First-principles data

Task: estimate the r²SCAN result for tetragonal Ga4Sb3As [I-42m].
Answer: average total dielectric constant (electronic + ionic) 15.9, average polar phonon energy 30 meV and average phonon energy 19 meV
As measured, GaAs0.25Sb0.75 (alloy) has a static permittivity of 13.6 (film, 77 K, spectral thermal emittance).